Computed values

Calculations on cubic MgTiO3 in Pm-3m with MACE-MPA-0+D3(BJ) (machine-learned potential) yield a volume of the unit cell (5 atoms) of 55.87 Å³.
Calculations on tetragonal CrMo2O6 in P42/mnm with GGA-PBE yield a volume of the unit cell (Z = 2) of 192.4 Å³.
With GGA-PBEsol, we obtain for tetragonal SrCuGe3 in I4mm a volume of the unit cell of 195.0 Å³ and a number of formula units Z of 2.
With r²SCAN, we obtain for ZrTi2Ni2Pd2As4 in Pm a volume of the unit cell of 178.5 Å³ and a number of formula units Z of 1.